DFT results

beryllium oxide (Pm-3n); r2SCAN; cell volume (Z = 6) 99.96 Å³
hexagonal-diamond Ge (P63/mmc); r2SCAN; cell volume (4 atoms) 91.51 Å³